Computed values

* Cd₂AlNS₂ (space group Cmc2₁): HSE conduction-band effective mass 0.21 m0
* Bi₂Se₃/In2Se3-oct van der Waals heterostructure: r2SCAN+rVV10 adhesion energy 13.6 meV/Å^2, interlayer distance d 3.34 Å
* Sr₄BiSbO (space group I4mm): HSE06 + SOC Seebeck coefficient α at 600 K without doping -142 uV/K, Seebeck coefficient α at 900 K without doping -117 uV/K
* C30H36N2O2 (space group P-1): r2SCAN+rVV10 shifted to the HSE06 gap principal refractive index at 589 nm (axis inclined 43° to c) 1.58, refractive index at 589 nm in a direction 25° from the a axis 1.88, n (λ = 589 nm, E at 31° to b) 2.07
* ZrPo (space group P6₃/mmc), +1.5% uniaxial strain along [1-100]: r2SCAN+SOC near-Fermi-level density of states (DOS, window half-width ≈ 0.2 eV) 0.336 states/eV per atom
* Ti₃VCrN₅ (space group R3m): HSE total magnetic moment per atom 0.38 μB per atom
* alpha-Hf₂O(PO₄)₂ (space group C2/m), positive charge carriers (holes): HSE06 + SOC peak thermoelectric power factor per relaxation time at 300 K 11 ×10¹⁰ W/(m K² s), peak thermoelectric power factor per relaxation time at 600 K 19 ×10¹⁰ W/(m K² s), peak thermoelectric power factor per relaxation time at 900 K 21 ×10¹⁰ W/(m K² s)
* Bi₁₂ZrO₂₀ sillenite: r2SCANh calculated band gap 3.42 eV